DFT results

InLaPt₂Si (space group P4/nmm, No. 129) by r2SCAN -> bulk resistivity times mean free path along the axis where the product is largest 17.3 ×10⁻¹⁶ Ω m²
Ge₂PdTe₄ (space group R3̄m, No. 166) by r2SCAN+rVV10 -> bulk resistivity times mean free path along the axis where the product is largest 41.7 ×10⁻¹⁶ Ω m²
Zr2TaC2 (space group C2/c) by r2SCAN -> bulk resistivity times mean free path along the axis where the product is largest 25.9 ×10⁻¹⁶ Ω m²
B₆Hf₂Y (space group P6/mmm, No. 191) by r2SCAN -> bulk resistivity times mean free path along the axis where the product is largest 17.5 ×10⁻¹⁶ Ω m²
Pd₈PtSb₂ (space group C2/m, No. 12) by r2SCAN -> bulk resistivity times mean free path along the axis where the product is largest 16.7 ×10⁻¹⁶ Ω m²
PtAu2Bi6 (space group P-31m) by r2SCAN+rVV10 -> bulk resistivity times mean free path along the axis where the product is largest 19.1 ×10⁻¹⁶ Ω m²
Sc3GaAl3 (space group Imm2) by r2SCAN -> bulk resistivity times mean free path along the axis where the product is largest 31.0 ×10⁻¹⁶ Ω m², transport spin polarisation 21 %
InSb₅V₃ (space group P6/mmm, No. 191) by r2SCAN+rVV10 -> bulk resistivity times mean free path along the axis where the product is largest 45.5 ×10⁻¹⁶ Ω m², transport spin polarisation -5 %
CuMg₄Pt₅ (space group P4/mmm, No. 123) by r2SCAN -> bulk resistivity times mean free path along the axis where the product is largest 13.3 ×10⁻¹⁶ Ω m²
Zr3Rh2CuAl3 (space group P-62m) by r2SCAN -> bulk resistivity times mean free path along the axis where the product is largest 62.2 ×10⁻¹⁶ Ω m²
IrPY (space group I4₁md, No. 109) by r2SCAN -> bulk resistivity times mean free path along the axis where the product is largest 27.6 ×10⁻¹⁶ Ω m²
Co₈Hf₃Pd (space group R3m, No. 160) by r2SCAN -> bulk resistivity times mean free path along the axis where the product is largest 23.9 ×10⁻¹⁶ Ω m², transport spin polarisation 68 %
Co₃Ga (space group I4/mmm, No. 139) by r2SCAN -> bulk resistivity times mean free path along the axis where the product is largest 10.1 ×10⁻¹⁶ Ω m², transport spin polarisation 80 %
CuIn₂Y (space group I4/mmm, No. 139) by r2SCAN -> bulk resistivity times mean free path along the axis where the product is largest 33.0 ×10⁻¹⁶ Ω m²
AlCu₆Ga₂ (space group C2/m, No. 12) by r2SCAN -> bulk resistivity times mean free path along the axis where the product is largest 10.1 ×10⁻¹⁶ Ω m²
CrGe₂Ti₈ (space group Immm, No. 71) by r2SCAN -> bulk resistivity times mean free path along the axis where the product is largest 45.5 ×10⁻¹⁶ Ω m²
Al₃Ni₆Ti (space group P2₁/m, No. 11) by r2SCAN -> bulk resistivity times mean free path along the axis where the product is largest 28.1 ×10⁻¹⁶ Ω m²
Co₂CrGa (space group P4/mmm, No. 123) by r2SCAN -> bulk resistivity times mean free path along the axis where the product is largest 12.8 ×10⁻¹⁶ Ω m², transport spin polarisation 32 %
Cu₂GaZr₂ (space group P4/mbm, No. 127) by r2SCAN -> bulk resistivity times mean free path along the axis where the product is largest 28.7 ×10⁻¹⁶ Ω m²
FeCu2Al3 (space group P4/mmm) by r2SCAN -> bulk resistivity times mean free path along the axis where the product is largest 44.4 ×10⁻¹⁶ Ω m²
CrNiRh6 (space group P4/mmm) by r2SCAN -> bulk resistivity times mean free path along the axis where the product is largest 6.08 ×10⁻¹⁶ Ω m², transport spin polarisation -35 %
AsGaTi₄ (space group P4/mcc, No. 124) by r2SCAN -> bulk resistivity times mean free path along the axis where the product is largest 32.5 ×10⁻¹⁶ Ω m²
B₄Ni₂Ti (space group Immm, No. 71) by r2SCAN -> bulk resistivity times mean free path along the axis where the product is largest 23.4 ×10⁻¹⁶ Ω m²
Ba2PtGe (space group R3m) by r2SCAN+rVV10 -> bulk resistivity times mean free path along the axis where the product is largest 110 ×10⁻¹⁶ Ω m²